First-principles data

crystal; space group; case; functional; site-averaged isomer shift δ_IS (rel. to Ru metal) [mm/s]
Ti-Mn-Ru compound Ti5MnRu4; P4/mmm, no. 123; Mössbauer hyperfine parameters of 99Ru; r2SCAN meta-GGA; 0.05